Computed values

Fe3CoRh2 in Cmmm
functional: r2SCAN+SOC
spin magnetization μ₀M: 2.06 T

VNbO<sub>4</sub> in P2<sub>1</sub>/c, monoclinic
functional: r2SCAN+SOC
spin magnetization μ₀M: 0.35 T

Pt<sub>2</sub>Ni<sub>6</sub>Sb in P-1, triclinic
functional: r2SCAN+SOC
spin magnetization μ₀M: 0.35 T

Pt<sub>2</sub>Co in I4/mmm, tetragonal
functional: r2SCAN+SOC
spin magnetization μ₀M: 0.77 T

chromium sesquisulfide in R-3c, rhombohedral
functional: r2SCAN+SOC
spin magnetization μ₀M: 0.82 T

Mn<sub>8</sub>Ta<sub>3</sub>Hf in P3m1, trigonal
functional: r2SCAN+SOC
spin magnetization μ₀M: 0.35 T

Nb2Ni3Si in R-3m
functional: r2SCAN+SOC
spin magnetization μ₀M: 0.42 T

HfMn<sub>2</sub>CaO<sub>6</sub> in R3, rhombohedral
functional: r2SCAN+SOC
spin magnetization μ₀M: 0.80 T